Calculated properties

Crystal  Symmetry  Functional  Result
GaV2Te4  C2/m  r²SCAN+rVV10  E_hull 105 meV per atom; cohesive energy Ec 3.70 eV per atom; density of states at the Fermi energy 0.34 per eV per atom; bare Sommerfeld coefficient 5.60 mJ/(mol K²); mass per unit volume 6.31 g/cc; ΔEf with SOC -0.425 eV per atom
La5InGe2  I4/mcm  r²SCAN  E_hull 21 meV per atom; cohesive energy Ec 4.46 eV per atom; density of states at the Fermi energy 0.82 per eV per atom; bare Sommerfeld coefficient 15.52 mJ/(mol K²); mass per unit volume 6.22 g/cc
Ca2PdGe2  C2/m  r²SCAN  E_hull 4 meV per atom; cohesive energy Ec 4.00 eV per atom; density of states at the Fermi energy 0.35 per eV per atom; bare Sommerfeld coefficient 4.15 mJ/(mol K²); mass per unit volume 5.06 g/cc
MgIn2Ga4  Cmmm  r²SCAN  E_hull 86 meV per atom; cohesive energy Ec 2.54 eV per atom; density of states at the Fermi energy 0.36 per eV per atom; bare Sommerfeld coefficient 5.88 mJ/(mol K²); mass per unit volume 6.16 g/cc
Nb4InC2Se  P-6m2  r²SCAN  E_hull 43 meV per atom; cohesive energy Ec 6.37 eV per atom; density of states at the Fermi energy 0.37 per eV per atom; bare Sommerfeld coefficient 7.04 mJ/(mol K²); mass per unit volume 8.00 g/cc
FrAmS2  R-3m  r²SCAN+rVV10  E_hull 0.0 meV per atom; density of states at the Fermi energy 0.58 per eV per atom; bare Sommerfeld coefficient 5.48 mJ/(mol K²); mass per unit volume 7.13 g/cc; ΔEf with SOC -1.874 eV per atom
ordered SnTe0.5Se1.5  Pmn2_1  r²SCAN+rVV10  E_hull 30 meV per atom; cohesive energy Ec 3.28 eV per atom; density of states at the Fermi energy 0.03 per eV per atom; bare Sommerfeld coefficient 0.21 mJ/(mol K²); mass per unit volume 5.99 g/cc; ΔEf with SOC -0.349 eV per atom
Sc4Mo2In3C3  C2/c  r²SCAN  E_hull 0.0 meV per atom; cohesive energy Ec 5.37 eV per atom; density of states at the Fermi energy 0.34 per eV per atom; bare Sommerfeld coefficient 9.6 mJ/(mol K²); mass per unit volume 6.25 g/cc
Sc3AsP  Pmmn  r²SCAN  E_hull 62 meV per atom; cohesive energy Ec 4.98 eV per atom; density of states at the Fermi energy 0.54 per eV per atom; bare Sommerfeld coefficient 6.30 mJ/(mol K²); mass per unit volume 4.00 g/cc
CaRu2Sb2  I4/mmm  r²SCAN  E_hull 80 meV per atom; cohesive energy Ec 4.40 eV per atom; density of states at the Fermi energy 0.32 per eV per atom; bare Sommerfeld coefficient 3.80 mJ/(mol K²); mass per unit volume 7.43 g/cc; ΔEf with SOC -0.446 eV per atom
Mg3IrZn8  R3m  r²SCAN  E_hull 58 meV per atom; cohesive energy Ec 2.19 eV per atom; density of states at the Fermi energy 0.22 per eV per atom; bare Sommerfeld coefficient 6.2 mJ/(mol K²); mass per unit volume 7.30 g/cc; ΔEf with SOC -0.181 eV per atom
Pd3PtCu3  R-3  r²SCAN  E_hull 31 meV per atom; cohesive energy Ec 4.33 eV per atom; density of states at the Fermi energy 0.83 per eV per atom; bare Sommerfeld coefficient 13.72 mJ/(mol K²); mass per unit volume 12.3 g/cc; ΔEf with SOC -0.094 eV per atom